Simulation summary

Compound & Symmetry & Functional & Remark & Result \\
\hline
Cs$_{2}$Si$_{2}$S$_{5}$ & I$\bar{4}$2m & HSEsol & - & unit-cell volume (Z = 4) 1103 Å³ \\
YScO3 & Pnma & HSE06 & - & unit-cell volume (20 atoms) 244.0 Å³ \\
Ni$_{3}$ZnO$_{7}$ & R$\bar{3}$ & r²SCAN+U & - & unit-cell volume (hexagonal axes, Z = 6) 661.3 Å³ \\
Ba$_{2}$B$_{10}$O$_{17}$ & P$\bar{1}$ & r²SCAN+D3 & - & unit-cell volume 613.1 Å³; number of formula units Z 2 \\
Cu$_{3}$InO$_{2}$ & R$\bar{3}$m & MACE-MPA-0 (machine-learned potential) & - & unit-cell volume (hexagonal axes) 287.8 Å³; number of atoms in the cell 18 \\
CdZn4S4Se & R3m & Stillinger-Weber (force field) & - & unit-cell volume (hexagonal axes) 637.4 Å³; number of formula units Z 3 \\
AlSrI & R3m & r²SCAN+rVV10 & - & unit-cell volume (hexagonal axes, Z = 6) 647.1 Å³; volume per atom 35.95 Å³ \\
YCu2Al3 & P6/mmm & GGA-PBEsol & - & unit-cell volume 97.32 Å³; number of formula units Z 1 \\
BeMgO$_{2}$ & Pmn2$_{1}$ & r²SCAN & - & unit-cell volume 132.8 Å³; number of formula units Z 4 \\
PdSe2 & Pa-3 & r²SCAN+SOC & - & unit-cell volume 242.6 Å³; number of formula units Z 4 \\
PbNaKCl$_{6}$ & P2$_{1}$ & r²SCAN+rVV10 & - & unit-cell volume (Z = 2) 483.7 Å³ \\
MgMnPd4Au2N2 & I4/mmm & HISS & not the ground state & unit-cell volume 277.6 Å³; number of atoms in the cell 20 \\
monoclinic Zn4SSeTe2 & Cm, no. 8 & GGA-PBEsol & - & unit-cell volume (16 atoms) 388.6 Å³ \\
Zn3Hg3Se5Te & P3m1 & GGA-PBEsol & - & unit-cell volume (Z = 1) 317.9 Å³; volume per atom 26.49 Å³ \\
TaZrPbTlO$_{6}$ & Ama2 & HSE06 & - & unit-cell volume 558.0 Å³; number of formula units Z 4; volume per atom 13.95 Å³ \\
Pb$_{4}$AuPd$_{3}$Li$_{4}$ & C222 & SevenNet-0 (machine-learned potential) & - & unit-cell volume (Z = 2) 516.2 Å³; volume per atom 21.51 Å³ \\